Crystal, Symmetry, Method, Result
SO₃ (sulfur(VI) oxide), "P2₁/c, #14", r2SCAN+rVV10, unit cell volume 203.2 Å³; number of formula units Z 4; volume per atom 12.70 Å³
Ca₂Pd₃Ga, "R3̄m, #166", r²SCAN, "unit cell volume (hexagonal axes, 18 atoms) 337.3 Å³"
CuAlSe₂ (copper aluminum selenide), "P3m1, #156", rev-vdW-DF2, unit cell volume 90.84 Å³; number of formula units Z 1
cubic yttrium sesquioxide, -, MACE-MPA-0 (machine-learned potential), unit cell volume 1226 Å³; number of formula units Z 16
Mg₂₃Gd₆C, "Fm3̄m, #225", PBE+U, unit cell volume (120 atoms) 2916 Å³
Mo₂TeI₂, "Cmcm, #63", optB86b-vdW, unit cell volume 1775 Å³; number of atoms in the cell 60
TiSi2S6, P-31m, LAK, unit cell volume (Z = 1) 159.0 Å³
CaBaHfZrO₆, "Pm, #6", GGA-PBEsol, unit cell volume 139.0 Å³; number of formula units Z 1